Within r²SCAN+rVV10, Sr2Se3 (C2/c) is found to have a formation energy relative to the convex hull of 79 meV atom⁻¹, a cohesion energy of 4.23 eV atom⁻¹ and a density of 4.86 g cm⁻³. C12H18N4Se2 (C2/c) was studied in r²SCAN+rVV10, where its formation energy relative to the convex hull equals 154 meV atom⁻¹, its cohesion energy equals 4.49 eV atom⁻¹ and its density equals 1.87 g cm⁻³. cation-ordered rock-salt Li3NbO4 was studied in r2SCAN, where its formation energy relative to the convex hull equals 0.0 meV atom⁻¹, its cohesion energy equals 5.44 eV atom⁻¹ and its density equals 3.99 g cm⁻³. K5TlF6 (C2/m) was studied in r2SCAN, where its formation energy relative to the convex hull equals 9 meV atom⁻¹, its cohesion energy equals 3.71 eV atom⁻¹, its density equals 3.69 g cm⁻³ and its formation enthalpy with spin-orbit coupling equals -2.730 eV atom⁻¹. Ba2MgBiSb (Cmc21) was studied in r²SCAN+rVV10, where its formation energy relative to the convex hull equals 5 meV atom⁻¹, its cohesion energy equals 3.41 eV atom⁻¹, its density equals 5.39 g cm⁻³ and its formation enthalpy with spin-orbit coupling equals -1.081 eV atom⁻¹. CsLiTeBr6 (P312) was studied in r²SCAN+rVV10, where its formation energy relative to the convex hull equals 72 meV atom⁻¹, its cohesion energy equals 2.59 eV atom⁻¹, its density equals 3.64 g cm⁻³ and its formation enthalpy with spin-orbit coupling equals -1.049 eV atom⁻¹. Within r²SCAN+rVV10, KYSnSe4 (P21) is found to have a formation energy relative to the convex hull of 61 meV atom⁻¹, a cohesion energy of 4.10 eV atom⁻¹, a density of 4.50 g cm⁻³ and a formation enthalpy with spin-orbit coupling of -1.304 eV atom⁻¹. Within r²SCAN+U+rVV10, Mn3In2F8 (C2/m) is found to have a formation energy relative to the convex hull of 88 meV atom⁻¹ and a density of 3.91 g cm⁻³. Rb2Fe2Br7 (P1) was studied in r²SCAN+U+rVV10, where its formation energy relative to the convex hull equals 59 meV atom⁻¹ and its density equals 3.69 g cm⁻³. BaZnP14 (Pnma) was studied in r2SCAN, where its formation energy relative to the convex hull equals 0.0 meV atom⁻¹, its cohesion energy equals 3.48 eV atom⁻¹ and its density equals 3.06 g cm⁻³. AuGaCr4S8 (F-43m) was studied in r2SCAN, where its formation energy relative to the convex hull equals 7 meV atom⁻¹, its cohesion energy equals 4.05 eV atom⁻¹, its density equals 4.75 g cm⁻³ and its formation enthalpy with spin-orbit coupling equals -0.921 eV atom⁻¹. BaCuF4 (I4/mcm) was studied in r2SCAN, where its formation energy relative to the convex hull equals 20 meV atom⁻¹, its cohesion energy equals 4.59 eV atom⁻¹ and its density equals 4.68 g cm⁻³. Li8CeS6 (R-3) was studied in r2SCAN, where its formation energy relative to the convex hull equals 9 meV atom⁻¹, its cohesion energy equals 3.90 eV atom⁻¹ and its density equals 2.46 g cm⁻³. Ba3DyInS6 (R-3c) was studied in r²SCAN+rVV10 (remark: 4f levels left out), where its formation energy relative to the convex hull equals 0.0 meV atom⁻¹ and its density equals 5.04 g cm⁻³. SrPtBr6 (C2/c) was studied in r²SCAN+rVV10, where its formation energy relative to the convex hull equals 0.0 meV atom⁻¹, its cohesion energy equals 3.25 eV atom⁻¹, its density equals 5.40 g cm⁻³ and its formation enthalpy with spin-orbit coupling equals -1.129 eV atom⁻¹. K2TlGa3I6 (C2/m) was studied in r²SCAN+rVV10, where its formation energy relative to the convex hull equals 110 meV atom⁻¹, its cohesion energy equals 2.64 eV atom⁻¹, its density equals 4.49 g cm⁻³ and its formation enthalpy with spin-orbit coupling equals -0.776 eV atom⁻¹. Within r²SCAN+rVV10, S (P212121) is found to have a formation energy relative to the convex hull of 29 meV atom⁻¹, a cohesion energy of 3.05 eV atom⁻¹ and a density of 2.17 g cm⁻³. In the lab, S (Fddd) shows a cohesive energy of 276.98 kJ/mol (standard enthalpy of atomisation). In the lab, S (amorphous) shows a density of 2.046 g/cm³ (289 K, specific gravity 60/60 F). SbCNS3F6 (P-1) was studied in r²SCAN+rVV10, where its formation energy relative to the convex hull equals 87 meV atom⁻¹, its cohesion energy equals 3.88 eV atom⁻¹, its density equals 3.24 g cm⁻³ and its formation enthalpy with spin-orbit coupling equals -1.389 eV atom⁻¹. Within r2SCAN, PdCrSnO6 (P42nm) is found to have a formation energy relative to the convex hull of 69 meV atom⁻¹, a cohesion energy of 4.54 eV atom⁻¹, a density of 6.43 g cm⁻³ and a formation enthalpy with spin-orbit coupling of -1.440 eV atom⁻¹. Tl5At2F3 (C2/m) was studied in r²SCAN+rVV10, where its formation energy relative to the convex hull equals 32 meV atom⁻¹, its density equals 8.81 g cm⁻³ and its formation enthalpy with spin-orbit coupling equals -1.229 eV atom⁻¹. CaPb5Br12 (C2/m) was studied in r²SCAN+rVV10, where its formation energy relative to the convex hull equals 33 meV atom⁻¹, its cohesion energy equals 3.20 eV atom⁻¹, its density equals 5.42 g cm⁻³ and its formation enthalpy with spin-orbit coupling equals -1.150 eV atom⁻¹. Within r²SCAN+U, SrZnMn(PO4)2 (P-1) is found to have a formation energy relative to the convex hull of 14 meV atom⁻¹ and a density of 4.16 g cm⁻³. Within r²SCAN+rVV10, Rb2Bi2PaS6 (C2/m) is found to have a formation energy relative to the convex hull of 28 meV atom⁻¹, a cohesion energy of 4.12 eV atom⁻¹, a density of 4.99 g cm⁻³ and a formation enthalpy with spin-orbit coupling of -1.136 eV atom⁻¹. Within r2SCAN, CoAsTe (P213) is found to have a formation energy relative to the convex hull of 33 meV atom⁻¹, a cohesion energy of 3.48 eV atom⁻¹, a density of 8.08 g cm⁻³ and a formation enthalpy with spin-orbit coupling of -0.184 eV atom⁻¹.